First-principles data

r²SCAN with spin–orbit coupling run on triclinic Y6NiBr10 in #2 (remark: The undoped crystal's own electrons and holes change the coefficient by 10 μV/K or more up to 10¹⁹ per cm³ at 600 K and up to 10²⁰ at 900 K, and the second set's often at heavier doping and lower temperature too. Those values, of which some even have their sign reversed, hang on the gap, and on giving electrons and holes the same relaxation time. r2SCAN usually makes a gap too narrow. HSE06 gives these bands a gap of 0.86 eV) finished: thermoelectric power of the undoped crystal along its least conducting principal axis at room temperature = -366 μV/K, thermoelectric power of the undoped crystal along its least conducting principal axis at 600 K = -310 μV/K, thermoelectric power of the undoped crystal along its least conducting principal axis at 900 K = -255 μV/K